| Crystal | Space group | Method | Result |
|---|---|---|---|
| CsErI₆Li₂ | R3̄, #148 | r2SCAN+rVV10 shifted to the HSE06 gap | refractive index extrapolated to infinite wavelength 1.85; clamped-ion dielectric permittivity ε(∞) 3.42; RI at 589 nm 1.90; optical anisotropy Δn in the long-wavelength limit 0.014; birefringence value (Δn) at λ = 589 nm 0.019; V-number 22 |
| BaMo₂O₁₁Se₂ | Cmc2₁, #36 | r2SCAN shifted to the HSE06 gap | refractive index extrapolated to infinite wavelength 1.99; clamped-ion dielectric permittivity ε(∞) 3.97; RI at 589 nm 2.05; optical anisotropy Δn in the long-wavelength limit 0.037; birefringence value (Δn) at λ = 589 nm 0.042; V-number 23 |
| Ac₃N₆P₂Sc | P3̄m1, #164 | r2SCAN shifted to the HSE06 gap | refractive index extrapolated to infinite wavelength 2.64; clamped-ion dielectric permittivity ε(∞) 6.95; RI at 589 nm 2.97; optical anisotropy Δn in the long-wavelength limit 0.038; birefringence value (Δn) at λ = 589 nm 0.024; direct absorption edge (α = 1 μm⁻¹) 2.10 eV |
| BiNd₃S₈Tl₄ | R3̄m, #166 | r2SCAN+rVV10 shifted to the HSE06 gap | refractive index extrapolated to infinite wavelength 2.79; clamped-ion dielectric permittivity ε(∞) 7.76; RI at 589 nm 3.10; optical anisotropy Δn in the long-wavelength limit 0.020; birefringence value (Δn) at λ = 589 nm 0.021; direct absorption edge (α = 1 μm⁻¹) 2.54 eV |
| RaHgO2 | R-3m | r2SCAN+rVV10 shifted to the HSE06 gap | refractive index extrapolated to infinite wavelength 1.88; clamped-ion dielectric permittivity ε(∞) 3.55; RI at 589 nm 1.93; optical anisotropy Δn in the long-wavelength limit 0.274; birefringence value (Δn) at λ = 589 nm 0.309; V-number 23 |
| H₂HoO₄Tm | Pm, #6 | r2SCAN shifted to the HSE06 gap | refractive index extrapolated to infinite wavelength 1.83; clamped-ion dielectric permittivity ε(∞) 3.34; RI at 589 nm 1.85; optical anisotropy Δn in the long-wavelength limit 0.048; birefringence value (Δn) at λ = 589 nm 0.049; V-number 54 |
| Cs3Pr2NdSe6 | C2/m | r2SCAN+rVV10 shifted to the HSE06 gap | refractive index extrapolated to infinite wavelength 2.28; clamped-ion dielectric permittivity ε(∞) 5.22; RI at 589 nm 2.45; optical anisotropy Δn in the long-wavelength limit 0.094; birefringence value (Δn) at λ = 589 nm 0.135; V-number 9.2 |
| Na₄Si₂SrTe₆ | C2, #5 | r2SCAN+rVV10 shifted to the HSE06 gap | refractive index extrapolated to infinite wavelength 2.42; clamped-ion dielectric permittivity ε(∞) 5.87; RI at 589 nm 2.62; optical anisotropy Δn in the long-wavelength limit 0.177; birefringence value (Δn) at λ = 589 nm 0.216; direct absorption edge (α = 1 μm⁻¹) 3.01 eV |